Cd₂SeTe (R3m)
functional: DFT-PBEsol
volume of the unit cell (hexagonal axes): 374.0 Å³
number of formula units Z: 3
volume per atom: 31.16 Å³

Na₂S·5H₂O (Cmcm)
functional: r²SCAN+rVV10
conventional cell volume (Z = 4): 674.6 Å³
volume per atom: 9.370 Å³